DFT results

crystal; symmetry; system; functional; result; experiment
rock-salt tin monophosphide; No. 225; -; r2SCAN meta-GGA; "density 5.80 g/cm³; cohesive energy 3.32 eV/atom; states at Fermi level 0.31 per eV per atom"; density 5.86 g/cm³ (NaCl type, high-pressure phase quenched to ambient, powder X-ray diffraction)
NaCl-type thulium monoantimonide; -; -; r2SCAN+rVV10; "density 8.55 g/cm³; energy above competing phases -304 meV/atom; states at Fermi level 0.11 per eV per atom"; -
TaOsSi; No. 62; -; r2SCAN meta-GGA; "density 14.95 g/cm³; cohesive energy 7.52 eV/atom; states at Fermi level 0.57 per eV per atom"; -
InAl2As3; No. 44; -; r2SCAN+rVV10; "density 4.48 g/cm³; cohesive energy 3.74 eV/atom"; -
MnO; I-4m2; -; r2SCAN meta-GGA; "density 4.61 g/cm³; cohesive energy 4.95 eV/atom"; MnO (Fm-3m): density 5440 kg/m³ (293 K), cohesive energy 915.1 kJ/mol (298 K)
Rb4Pb3P4S15; P1; -; DFT (PBEsol); density 3.65 g/cm³; -
LiMgFeF6; No. 35; -; r2SCAN+U; "density 3.41 g/cm³; energy above competing phases 25 meV/atom"; -
Ca3Zn2Ga2; Immm; -; r2SCAN+rVV10; "density 3.95 g/cm³; energy above competing phases 18 meV/atom; cohesive energy 2.72 eV/atom; states at Fermi level 0.49 per eV per atom"; -
ScAlSe3; C2/m; -; r2SCAN meta-GGA; "density 4.19 g/cm³; cohesive energy 4.49 eV/atom"; -
Ca4PdO6; No. 167; -; r2SCAN meta-GGA; "density 4.33 g/cm³; energy above competing phases -2 meV/atom; cohesive energy 5.22 eV/atom"; -
Cs2AgSbCl6 (caesium silver antimony chloride); No. 166; -; r2SCAN+rVV10; "density 3.91 g/cm³; energy above competing phases 13 meV/atom; cohesive energy 3.11 eV/atom"; -
Tl2TeS2; No. 44; -; r2SCAN+rVV10; "density 7.11 g/cm³; energy above competing phases 33 meV/atom; cohesive energy 2.94 eV/atom"; -
Cs2NaFe3O6; C2; -; r2SCAN meta-GGA; "density 4.49 g/cm³; cohesive energy 4.54 eV/atom"; -
Cr3Si-type Nb3Sb; -; -; r2SCAN meta-GGA; "density 9.03 g/cm³; states at Fermi level 0.32 per eV per atom"; density 9.126 g/cm³ (β-W)
BiSI (bismuth thioiodide); No. 59; -; r2SCAN+rVV10; "density 5.77 g/cm³; energy above competing phases 48 meV/atom; cohesive energy 2.81 eV/atom"; BiSI (Pnma): density 6.87 g/cm³ (298 K, X-ray)
K2CuNiF6; No. 139; -; r2SCAN+U; "density 3.99 g/cm³; energy above competing phases 10 meV/atom"; -
layered LiTiO2; -; no spin; r2SCAN meta-GGA; "density 4.02 g/cm³; cohesive energy 5.82 eV/atom; states at Fermi level 0.413 per eV per atom"; LiTiO2 (Fm-3m): density 3.8 g/cm³ (powder, cubic, disordered Li and Ti)
LaMoZn12; Fm-3c; -; r2SCAN meta-GGA; "density 7.39 g/cm³; energy above competing phases 178 meV/atom; cohesive energy 2.01 eV/atom; states at Fermi level 0.38 per eV per atom"; -
MnCoCuSn; F-43m; -; r2SCAN meta-GGA; "density 8.59 g/cm³; energy above competing phases 98 meV/atom; cohesive energy 3.78 eV/atom; states at Fermi level 0.46 per eV per atom"; -
CaMnCo4; No. 65; -; r2SCAN meta-GGA; "density 6.13 g/cm³; cohesive energy 4.01 eV/atom; states at Fermi level 0.48 per eV per atom"; -
Ca2PdSiC6; P-6m2; -; r2SCAN meta-GGA; "density 3.50 g/cm³; energy above competing phases -32 meV/atom; cohesive energy 6.21 eV/atom; states at Fermi level 0.38 per eV per atom"; -
Na2V5O10; No. 1; -; r2SCAN+U; density 3.64 g/cm³; -
AlSbI6; No. 2; -; DFT (PBE); "density 3.77 g/cm³; energy above competing phases 25 meV/atom; cohesive energy 2.24 eV/atom"; AlSbI6 (monoclinic): density 4.39 g/cm³ (calculated from X-ray cell)
NiPt5Be; No. 123; -; r2SCAN meta-GGA; "density 17.61 g/cm³; energy above competing phases 104 meV/atom; cohesive energy 5.47 eV/atom; states at Fermi level 0.98 per eV per atom"; -